When R3m BaTiO3(11-20) on Pm-3m SrTiO3(100), fit 2 is calculated with r2SCAN+rVV10, the work of separation is 1.24 J/m², the shortest distance across is 1.93 Å and the interface dipole is -0.583 eV. We ran r2SCAN+rVV10 on C15H13BrN2O in P2_1 and found that its electron mass (at 20° from the normal to the ab plane) is 4.2 m_e, its electron mass (along b) is 7.5 m_e and its electron mass (at 20° from a) is 41 m_e. When Ni15O16 in R-3m is calculated with HSE06, the sizes of the largest moments within atomic spheres (Ni) is 1.69 μB. When Mg19BeSe19S in R3m is calculated with r2SCAN+rVV10, the volume is 20.0 Å³/atom. When a N_O center in Pb3GeO5 in P2_1 (site 2a at 0.33 0.09 0.31) is calculated with r2SCAN with HSE06 band edges, the zero phonon line (electron capture at charge 0) is 2.31 eV, the relaxation energy (electron capture at charge 0) is 0.82 eV, the mean phonon energy (electron capture at charge 0) is 40 meV, the lower bound on the Huang Rhys factor (electron capture at charge 0) is 20.4, the classical barrier to nonradiative capture (electron capture at charge 0) is 0.67 eV and the emission peak if radiative (electron capture at charge 0) is 1.49 eV. When interstitial Fe in monoclinic ZrO2 in P21/c is calculated with r2SCAN with HSE06 band edges (remark: further charges may be stable), the emission width at 300 K (electron capture at charge +3) is 0.60 eV. We ran r2SCAN+rVV10 on Cs5AgO2Se in P4/mmm and found that its shear modulus is 8.4 GPa, its Young's modulus is 22.5 GPa, its Poisson ratio is 0.34, its density is 4.46 g/cm³, its hydrostatic bulk modulus is 22.6 GPa and its universal anisotropy index is 1.0. We ran HSE06 on Lu6AlGaN2 in Fm-3m (on the lattice of Sc6AlGaN2) and found that its lowest optical phonon at the zone centre (negative if imaginary) is 36.83 cm⁻¹.